DFT results

| crystal | symmetry | theory | result |
|---|---|---|---|
| tetragonal MgAu₃ | I4/mmm | r2SCAN | volume of the unit cell 276.2 Å³; number of formula units Z 4 |
| orthorhombic Y₅HfZn₆ | Immm | PET-MAD-S 1.6 (machine-learned potential) | volume of the unit cell (Z = 2) 521.8 Å³; volume per atom 21.74 Å³ |
| hexagonal La₅Pb₃ | P6₃/mcm | LDA | volume of the unit cell (16 atoms) 521.6 Å³ |
| trigonal Pd₂Tl₃ | P-3m1 | HSE06 | volume of the unit cell (Z = 1) 111.0 Å³ |
| tetragonal ordered Sn₀.₅Ge₀.₅S | P4/mmm | PET-OMAD-S (machine-learned potential) | volume of the unit cell (4 atoms) 85.66 Å³; volume per atom 21.42 Å³ |
| Ba2Ca2AsBiS | I4mm | PBEsol | volume of the unit cell (14 atoms) 464.4 Å³ |
| trigonal Pd₃PtS₈ | P-3m1 | SCAN+rVV10 | volume of the unit cell 220.9 Å³; number of atoms in the cell 12 |
| orthorhombic HfBi₂ | Pnnm | r2SCAN+rVV10 | volume of the unit cell 634.8 Å³; number of formula units Z 8 |
| hexagonal KBaSb | P6₃/mmc | PET-OMat-S (machine-learned potential) | volume of the unit cell 242.6 Å³; number of atoms in the cell 6 |
| tetragonal CoPtAl₂ | P4/mmm | PBEsol | volume of the unit cell (Z = 1) 51.34 Å³ |
| orthorhombic ordered PbS₀.₂₅Se₀.₇₅ | Pmmm | r2SCAN | volume of the unit cell 230.3 Å³; number of atoms in the cell 8 |
| Ta5CoSi2 | P-4m2 | r2SCAN | volume of the unit cell 124.8 Å³; number of atoms in the cell 8 |
| CaRuRhAs2 | I-4m2 | r2SCAN | volume of the unit cell 186.1 Å³; number of atoms in the cell 10 |
| monoclinic BaPd(SeO₃)₂ | C2/c | HSE06 | volume of the unit cell 703.6 Å³; number of formula units Z 4; volume per atom 17.59 Å³ |
| orthorhombic RbKAlF₅ | Pmmm | r2SCAN | volume of the unit cell 136.1 Å³; number of atoms in the cell 8 |
| tetragonal RbScF₂Br₂ | P4/mmm | r2SCAN+D3(BJ) | volume of the unit cell (Z = 1) 149.6 Å³; volume per atom 24.93 Å³ |